Q: What does r2SCAN give for ZnPdRa (P6_3/mmc)?
A: The volume of the unit cell (6 atoms) is 168.8 Å³ and the volume per atom is 28.13 Å³.

Q: What does PBE give for MoAl5 (P6322)?
A: The unit cell volume is 185.7 Å³, the number of atoms in the cell is 12 and the volume per atom is 15.47 Å³.

Q: What does r²SCAN+rVV10 give for C14H13NOS (P2_1)?
A: The unit cell volume is 543.6 Å³ and the number of atoms in the cell is 60.

Q: What does PBEsol give for Na2GeCl4 (Cmmm)?
A: The cell volume is 352.1 Å³ and the number of atoms in the cell is 14.

Task: estimate the r²SCAN+rVV10 result for LaAtBr2 (P2_1/m).
Answer: unit cell volume 272.1 Å³ and number of formula units Z 2

Task: estimate the r2SCAN result for IrLaSr2Ba (P4/mmm).
Answer: cell volume (Z = 1) 212.0 Å³

Q: What does vdW-DF2 give for Sn2LiAs2 (R-3m)?
A: The volume of the unit cell (hexagonal axes) is 413.4 Å³ and the number of formula units Z is 3.

Q: What does r²SCAN+rVV10 give for NH4(H3PO4)(H2PO4) (P21/c)?
A: The unit cell volume (80 atoms) is 707.2 Å³ and the volume per atom is 8.840 Å³.

Task: estimate the PBEsol result for Mo2TiCN2 (I4mm).
Answer: cell volume V 120.7 Å³ and number of atoms in the cell 12

Q: What does PET-OMat-S (machine-learned potential) give for Ga6NP5 (P3m1)?
A: The volume of the conventional unit cell (Z = 1) is 232.1 Å³.

Task: estimate the PBEsol result for HfTi3C2N2 (R3m).
Answer: unit cell volume (hexagonal axes) 244.4 Å³, number of formula units Z 3 and volume per atom 10.18 Å³

Q: What does r2SCAN give for AgCu2PbSe4 (I-42m)?
A: The unit-cell volume (Z = 2) is 393.6 Å³ and the volume per atom is 24.60 Å³.

Task: estimate the PBEsol result for PbGe2SeTe2 (Immm).
Answer: volume of the unit cell 319.4 Å³ and number of formula units Z 2

Task: estimate the PBEsol result for PtCu (P4/mmm).
Answer: cell volume (Z = 1) 26.52 Å³

Task: estimate the r2SCAN result for RhAsO4 (I4_1md).
Answer: cell volume (Z = 4) 239.8 Å³ and volume per atom 9.990 Å³

Task: estimate the PBE result for Ga2InAs2P (P3m1).
Answer: unit-cell volume (6 atoms) 147.9 Å³

Q: What does PET-OMAD-S (machine-learned potential) give for YLiSe2 (R-3m)?
A: The unit cell volume (hexagonal axes) is 266.6 Å³, the number of formula units Z is 3 and the volume per atom is 22.22 Å³.

Task: estimate the r2SCAN result for Ga2ZnCu (P2_1/m).
Answer: conventional cell volume 122.5 Å³, number of atoms in the cell 8 and volume per atom 15.31 Å³

Task: estimate the r2SCAN result for Ta2O5 (C2/m).
Answer: unit cell volume (Z = 20) 1826 Å³

Task: estimate the r²SCAN+rVV10 result for BaI2 (P-62m).
Answer: cell volume (9 atoms) 373.0 Å³

Q: What does PBEsol give for Al5Ni2Co2Ru (Amm2)?
A: The unit cell volume (20 atoms) is 237.6 Å³ and the volume per atom is 11.88 Å³.

Task: estimate the PET-OMAD-S (machine-learned potential) result for ordered Mg0.2Hg0.4Cd0.4S (Imm2).
Answer: volume of the unit cell (20 atoms) 489.8 Å³

Task: estimate the PBEsol result for orthorhombic Cr2B.
Answer: volume of the conventional unit cell 438.2 Å³ and number of atoms in the cell 48

Task: estimate the r²SCAN+rVV10 result for BeCsH3 (Pnma).
Answer: volume of the unit cell 331.6 Å³, number of formula units Z 4 and volume per atom 16.58 Å³